First-principles data

CsTlVS3 (P-1) by r2SCAN+rVV10 => cell volume V (12 atoms) 355.0 Å³
Au$_2$SnBi (Pmmn, orthorhombic) by PET-MAD-S 1.6 (machine-learned potential) => cell volume V (Z = 2) 193.2 Å³, volume per atom 24.15 Å³
KNbO$_3$ (P4mm, tetragonal) by WC => cell volume V (Z = 1) 63.96 Å³
KHgSb (P$\bar{6}$m2, hexagonal) by revPBE+D3(BJ) => cell volume V (3 atoms) 102.9 Å³